First-principles data

[r2SCAN+rVV10] gadolinium antimonide (100)/HgCdTe2(001) [zincblende (100)] junction: shortest interatomic distance across the interface = 3.07 angstrom, interface dipole barrier = -0.460 eV
[r2SCAN+rVV10] niobium arsenide (001)/cubic tantalum nitride (100) junction: shortest interatomic distance across the interface = 2.23 angstrom
[r2SCAN+rVV10] Ta3AlC2(0001)/manganese sulfide (100) junction: shortest interatomic distance across the interface = 2.55 angstrom, interface dipole barrier = 1.74 eV
[r2SCAN+rVV10] ditungsten carbide (010)/lead metaantimonate (10-11) junction: shortest interatomic distance across the interface = 1.92 angstrom, interface dipole barrier = -0.196 eV